Computed values

| compound | symmetry | theory | result |
|---|---|---|---|
| CaScMg4 | C2/m | r2SCAN | quadrupole coupling size (Sc) 7.86 MHz; highest NQR line (Sc) 1.65 MHz |
| CuHF3 | P21/c | r²SCAN+U | quadrupole coupling size (H) 0.098 MHz; highest NQR line (H) 0.076 MHz |
| CuSrBaGe2Si | Fmmm | r2SCAN | quadrupole coupling size (Sr) 12.0 MHz; highest NQR line (Sr) 2.01 MHz; field gradient Vzz (Cu) 5.28 ×10²¹ V/m²; field gradient's asymmetry (Cu) 0.15; quadrupole coupling size (Cu) 28.1 MHz; highest NQR line (Cu) 14.1 MHz |
| InAg3Sr | Imma | r2SCAN | quadrupole coupling size (In) 152 MHz; highest NQR line (In) 24.9 MHz |
| ordered Ba0.5Ca0.5Te | R-3m | r²SCAN+rVV10 | quadrupole coupling size (Ca) 0.345 MHz; highest NQR line (Ca) 0.074 MHz; field gradient Vzz (Te) -0.84 ×10²¹ V/m²; field gradient's asymmetry (Te) 0.00 |
| MgLaSi | Pnma | r2SCAN | quadrupole coupling size (Mg) 3.27 MHz; highest NQR line (Mg) 0.905 MHz; field gradient Vzz (Si) 3.08 ×10²¹ V/m²; field gradient's asymmetry (Si) 0.22 |
| BeLa2Sb4 | P-4m2 | r²SCAN+rVV10 | quadrupole coupling size (Be) 0.155 MHz; highest NQR line (Be) 0.078 MHz |
| AlPt2SrSi | P4/nmm | r2SCAN | quadrupole coupling size (Al) 2.64 MHz; highest NQR line (Al) 0.791 MHz; field gradient Vzz (Si) -0.72 ×10²¹ V/m²; field gradient's asymmetry (Si) 0.00 |
| BaHfB2O6 | R-3c | r2SCAN | quadrupole coupling size (Hf) 103 MHz; highest NQR line (Hf) 22.1 MHz; field gradient Vzz (B) 2.72 ×10²¹ V/m²; field gradient's asymmetry (B) 0.00; quadrupole coupling size (B) 2.67 MHz; highest NQR line (B) 1.33 MHz |
| K3NaIn2Br6 | C2/m | r²SCAN+rVV10 | quadrupole coupling size (In) 12.5 MHz; highest NQR line (In) 2.08 MHz |
| Be2LiAsH2 | P2_1/m | r2SCAN | quadrupole coupling size (Be) 0.243 MHz; highest NQR line (Be) 0.124 MHz; field gradient Vzz (As) 1.44 ×10²¹ V/m²; field gradient's asymmetry (As) 0.36; quadrupole coupling size (As) 10.8 MHz; highest NQR line (As) 5.53 MHz |
| Al2La3Ge2 | C2/m | r2SCAN | quadrupole coupling size (Ge) 20.7 MHz; highest NQR line (Ge) 3.43 MHz |